First-principles data

With DFT-r2SCAN, we obtain for the Co2Be(321) surface [I4/mcm, no. 140] a surface energy σ of 2.67 J m-2.